First-principles data

- trigonal lithium strontium aluminum fluoride LiSrAlF6 [No. 163]: DFT-r2SCAN m*_DOS (electrons) 0.59 m_e, conduction band effective density of states N_c at room temperature 1.1e+19 per cm³, energy separation between the two lowest conduction bands 1.06 eV, hole effective mass 22 m_e, effective hole mass for density of states calculations 32 m_e, hole effective density of states (Nv) at room temperature 4.6e+21 per cm³
- monoclinic lithium thallium thorium sulfide Li2Tl2ThS4 [No. 12]: DFT-r2SCAN m*_DOS (electrons) 1.4 m_e, conduction band effective density of states N_c at room temperature 4.3e+19 per cm³, energy separation between the two lowest conduction bands 0.45 eV, hole effective mass 0.57 m_e, effective hole mass for density of states calculations 0.58 m_e, hole effective density of states (Nv) at room temperature 1.1e+19 per cm³
- monoclinic potassium cadmium platinum oxide K2CdPt2O6 [No. 12]: DFT-r2SCAN m*_DOS (electrons) 3.2 m_e, conduction band effective density of states N_c at room temperature 1.4e+20 per cm³, energy separation between the two lowest conduction bands 0.42 eV, hole effective mass 2.3 m_e, effective hole mass for density of states calculations 2.9 m_e, hole effective density of states (Nv) at room temperature 1.2e+20 per cm³
- monoclinic rubidium lithium neptunium selenide Rb3LiNp2Se6 [No. 12]: r²SCAN+rVV10 m*_DOS (electrons) 18 m_e, conduction band effective density of states N_c at room temperature 1.9e+21 per cm³, spacing of the two lowest conduction bands in the spin channel of the CBM 0.07 eV, hole effective mass 30 m_e, effective hole mass for density of states calculations 12 m_e, hole effective density of states (Nv) at room temperature 1.1e+21 per cm³